SnZnSi₂O₆ (C2/c) / DFT (r2SCAN) / elastic stiffness C46 1.7 GPa
W4Mo (I4/m) / DFT (r2SCAN) / net magnetic moment μ 0.0 μ_B/atom
tetragonal SrTiO3 (I4/mcm) / hybrid DFT (HSE06) / enthalpy of formation -3.3 eV per atom [experiment: SrTiO3 (Pm-3m): formation enthalpy = -1680.7 kJ/mol (298 K)]
MnRb₂F₆ (P6₃mc), calculated at 300 K / r2SCAN+U / phonon thermal conductivity (κ_ph) 0.78 W/mK / isotope-pure lattice thermal conductivity (LTC) 0.78 W/mK / phonon thermal conductivity for a grain size of 100 nm 0.73 W/mK / thermal diffusivity due to phonons 0.36 mm²/s / ρc_v 2.17 MJ/(m³ K) / C_v-weighted anharmonic phonon linewidth as % of frequency 6.0
Ge₅SSeTe₃ (Cm) / hybrid DFT (HSE06) / calculated bandgap 0.8 eV
Lu₇CsSe₁₁ (Cmce) / r2SCAN+D4 / calculated minimum direct energy gap 1.95 eV
tetragonal TiSb₂(110)/monoclinic SrSiO₃(101̄) / r2SCAN+rVV10 with HSE06 band edges (remark: this method failed a lab check: a barrier's change between two metals on one substrate) / E_c − E_F at the interface 1.90 eV / E_F − E_v at the interface 4.56 eV
RhTiCaP₂ (I4̄m2), with the lattice vectors of CaMnRhP₂ / PBEsol+DMFT / max. long-lived d moment (PM state) 0.304 μ_B / largest instantaneous d-shell magnetic moment 1.657 μ_B / effective mass enhancement 1.182
P-3m1 Ba3MgNb2O9(11-20) on P21/c Ba3As14(010) / r2SCAN+rVV10 / work of separation 0.90 J/m2 / shortest film–substrate distance 2.46 angstrom / interface dipole -0.51 eV
C14H26MnO20S2 (P-1) / r2SCAN+U+rVV10 shifted to the HSE06 gap / absorption threshold for vertical transitions at α = 1 μm⁻¹ 4.16 eV / calculated energy difference ΔE (absorption onset minus band gap) 0.53 eV / absorption threshold for vertical transitions at α = 10 μm⁻¹ 4.49 eV / 589 nm absorption coefficient due to k-conserving transitions 0.00 per μm / theoretical maximum power conversion efficiency of a 0.5 μm thick solar cell from direct absorption 0.0 %
Ti2NbBi (P4/mmm) / r2SCAN+rVV10 / mass per unit volume 8.81 g cm⁻³ / energy relative to competing phases 4 meV/atom / cohesive energy 4.98 eV per atom / density of states at the Fermi level 0.73 per eV per atom
ordered AlAs₀.₅P₀.₅ (P4̄m2), valence-band holes / HSE06 + SOC / thermopower at 600 K for a doping level of 1e+18 cm⁻³ 636 μV K⁻¹ / thermopower at 600 K for a doping level of 1e+19 cm⁻³ 440 μV K⁻¹ / thermopower at 600 K for a doping level of 1e+20 cm⁻³ 252 μV K⁻¹ / thermopower at 600 K for a doping level of 1e+21 cm⁻³ 106 μV K⁻¹
Cu2ZrTe2S (C2/m) / DFT (r2SCAN) / effective mass of electrons 0.89 m0
LaP₂O₄I (P4/mmm) / DFT-LDA / enthalpy of formation -1.8 eV per atom
C₂H₁₀N₂O₅ (P2₁2₁2), ε_biax = +2.4% in the (100) plane, all other strains zero / r2SCAN+D3(BJ) / calculated bandgap 3.8 eV
Al₂Y₄O₉ (P2₁/c), calculated at 300 K / DFT (r2SCAN) / a-axis lattice thermal conductivity 3.7 W/mK / κ_lat (b axis) 3.3 W/mK / κ_L along c 2.8 W/mK
Mn₂NaRb₃Cl₈ (P3̄m1) / r2SCAN+U+rVV10 shifted to the HSE06 gap / n_⊥c (λ = 589 nm) 1.62 / index of refraction for c-polarized light (589 nm) 1.66
FeMn₄V₃ (P4/mmm) / DFT (r2SCAN) / bulk elastic modulus 92 GPa
Y₅La₃O₁₂ (Pm) / DFT (r2SCAN) / atomic volume 14 Å3/atom
Ba₈PN₃Br₄ (R3̄m) / r2SCAN+rVV10 / mean Ba Bader volume 28.3 Å³ / mean P Bader volume 37.3 Å³ / mean N Bader volume 23.3 Å³ / mean Br Bader volume 40.2 Å³
Ga₃Cu₂NiZrHf₂ (Amm2) / DFT (r2SCAN) / density of states at the Fermi level 0.34 per eV per atom
ZnCoY₄ (C2/c) / DFT (r2SCAN) / enthalpy of formation -0.1 eV per atom
PaCF (C2/m) / DFT (r2SCAN) (remark: with spin-orbit coupling) / energy relative to competing phases 32 meV/atom
ThMnRbSe₃ (Cmcm) / r2SCAN+rVV10 / calculated energy gap E_g in the insulating spin channel 1.98 eV